Simulation summary

cubic Ca$_{24}$Ti$_{3}$SnO$_{32}$ (Pm$\bar{3}$m, #221) by r²SCANh -> net magnetic moment 0.00 μB/formula unit
orthorhombic Sr$_{3}$Zn$_{2}$Ga$_{3}$ (Cmcm, #63) by r²SCAN -> net moment 0.00 μB/formula unit
tetragonal Co$_{2}$PdNi (I$\bar{4}$m2, #119) by r²SCAN (remark: another spin order may be lower) -> total spin moment per formula unit 4.96 μB
rhombohedral Ni$_{2}$Pt$_{2}$H (R$\bar{3}$m, #166) by r²SCAN -> total magnetic moment per formula unit 0.00 μB
MgCuO2 (R-3m, no. 166) by TPSS (remark: another spin order may be lower) -> net magnetic moment 1.0 μB/formula unit
Mn3ZnB4 (Pmmm) by PBEsol -> magnetic moment 0.00 μB per formula unit
orthorhombic LiCeZr$_{2}$N$_{4}$ (Cmcm, #63) by r²SCAN -> net moment per formula unit 0.00 μB
rhombohedral LaRu$_{2}$BiO$_{6}$ (R32, #155) by PBEsol (remark: another spin order may be lower) -> total spin moment 1.98 μB per formula unit